Computed values

Hg0.0625Cd0.8125Mg0.125Se/AlSb heterostructure, pseudomorphic on Hg0.125Zn0.875Te(110) | HSE06+SOC (remark: this method failed a lab check: barrier for electrons) | conduction band offset (AlSb relative to Hg0.0625Cd0.8125Mg0.125Se) 1.322 eV
Al0.875Ga0.125Sb/In0.375Al0.625Sb on GaSb(001) | HSE06+SOC | conduction band offset (In0.375Al0.625Sb relative to Al0.875Ga0.125Sb) 0.008 eV | valence band offset (Al0.875Ga0.125Sb relative to In0.375Al0.625Sb) -0.222 eV | calculated energy gap of Al0.875Ga0.125Sb 1.394 eV | calculated energy gap of In0.375Al0.625Sb 1.180 eV